1. ZrNbAlC (space group #186): DFT (PBEsol) (remark: without LO-TO splitting) highest Γ-point phonon frequency 618 cm-1
2. Sr<sub>2</sub>FeCrO<sub>6</sub> (space group #1): r²SCAN+U formation energy from the elements -2.43 eV per atom
3. Sc<sub>3</sub>Mg<sub>2</sub>Zr (space group #123): DFT (r2SCAN) second-order elastic constant C<sub>11</sub> 112 GPa, second-order elastic constant C<sub>12</sub> 11.7 GPa, second-order elastic constant C<sub>13</sub> 48.0 GPa, second-order elastic constant C<sub>33</sub> 70.6 GPa, second-order elastic constant C<sub>44</sub> 59.7 GPa, second-order elastic constant C<sub>66</sub> 18.9 GPa
4. Sn<sub>3</sub>Ge<sub>2</sub>C (space group #119), uniaxial strain ε = +2% along [001]: DFT (r2SCAN) V/N 24.3 Å3/atom
5. Al₂CrO₈Te (space group Cmmm): SOGGA11 net magnetic moment μ 0.17 μB per atom
6. double perovskite Ba2ScTaO6 (space group Fm-3m), O vacancy: r²SCAN with HSE06 band edges (remark: further charges may be stable) number of singly occupied orbitals in the +2 charge state 0.00, number of singly occupied orbitals in the +1 charge state 1, number of singly occupied orbitals in the 0 charge state 0.00
7. Zn2TeSe (space group P-4m2), holes: r²SCAN + SOC peak τ-scaled power factor σS²/τ at 300 K under the constraint abs(S) ≥ 100 μV K⁻¹ 5.4 ×10¹⁰ W/(m K² s), peak τ-scaled power factor σS²/τ at 600 K under the constraint abs(S) ≥ 100 μV K⁻¹ 19 ×10¹⁰ W/(m K² s)
8. ErNi₁₀Si₂ (space group P4/nmm): DFT (r2SCAN) average Bader volume per Er atom 13.6 Å3, average Bader volume per Ni atom 11.5 Å3, average Bader volume per Si atom 10.8 Å3
9. RbErZnTe<sub>3</sub> (space group #63), evaluated at temperature T = 300 K: r²SCAN+rVV10 median heat-carrier MFP 17 nm, v<sub>median</sub> of heat-carrying phonons 1.4 km/s, median relaxation time τ of the heat carriers 11 ps
10. Sr<sub>2</sub>CaAsN (space group #74), electrons: HSE06 + SOC peak τ-scaled power factor σS²/τ at 600 K under the constraint abs(S) ≥ 100 μV K⁻¹ 5.4 ×10¹⁰ W/(m K² s), peak τ-scaled power factor σS²/τ at 900 K under the constraint abs(S) ≥ 100 μV K⁻¹ 12 ×10¹⁰ W/(m K² s)
11. Hg8Mo3O13 (space group P2/c): r²SCAN+rVV10 net magnetic moment μ 0.00 μB per atom
12. MgAu<sub>5</sub>Al (space group #123): hybrid DFT (HSE06) (remark: doubtful: it includes the strain energy of another functional's geometry) formation energy from the elements -0.36 eV per atom